Computed values

Compound & Symmetry & Case & Theory & Thermoelectric power at 300 K and a carrier density of 1e+18 cm⁻³ [μV K⁻¹] & Thermoelectric power at 300 K and a carrier density of 1e+19 cm⁻³ [μV K⁻¹] & Thermoelectric power at 300 K and a carrier density of 1e+20 cm⁻³ [μV K⁻¹] & Thermoelectric power at 300 K and a carrier density of 1e+21 cm⁻³ [μV K⁻¹] \\
\hline
K2Se2 & P-62m & hole-type charge carriers & HSE06 with spin–orbit coupling & 556 & 359 & 174 & 56 \\